Calculated properties

Calculations on Cl18 K2 Zr7 [P-1, triclinic] with r²SCAN+rVV10 yield a calculated electronic band gap of 0.69 eV. Calculations on ZrAg4 [Pnma] with r2SCAN meta-GGA yield a calculated electronic band gap of 0.00 eV. Calculations on Au5 Mg1 Sr1(100) [I-4m2, tetragonal] (14.3-Å-thick slab) with rev-vdW-DF2 yield a calculated electronic band gap of 0.00 eV. Calculations on Ag2 As1 S3 Se1 Zn1 [Cm, monoclinic] (Cm-type order, 50% pairs of dissimilar atoms) with MGGAC (remark: doubtful: the cells may differ in a second way, such as a distortion that only some of them made, so their differences needn't come from the stated change) yield a calculated electronic band gap of 0.30 eV. Calculations on Ge1 Mn2 O6 [P4_2/mnm, tetragonal] with r²SCAN+U yield a calculated electronic band gap of 1.09 eV. Calculations on C10H15CaNO9P2 [P-1, triclinic] with r²SCAN+rVV10 yield a calculated electronic band gap of 3.76 eV. With mBEEF, we obtain for Cu2 O5 Sc2 Sr3 Te2 [I4/mmm, tetragonal] a calculated electronic band gap of 2.17 eV. Calculations on Pt5ZnP [P4/mmm] (at 10 GPa) with OFR2 yield a calculated electronic band gap of 0.00 eV.